DFT results

crystal & space group & method & energy of a vacancy of O in a face [eV] \\
\hline
Bi$_{25}$FeO$_{39}$ & P1, No. 1 & r2SCAN+U & 3.11 \\